ordered Mg₀.₂₅Cd₀.₇₅Te in Cm, No. 8 by HSE06 -> unit cell volume 559.5 Å³, number of atoms in the cell 16